Calculated properties

[HSE06 hybrid DFT] zinc-blende CdTe, P_Te-P_Te associate (remark: a lower state of P_Te–P_Te(+1) may be missing): trap level E_t − E_v (+2/+1) = 0.17 eV, trap depth E_c − E_t (+2/+1) = 1.34 eV, trap level E_t − E_v (+1/-2) = 0.55 eV, trap depth E_c − E_t (+1/-2) = 0.96 eV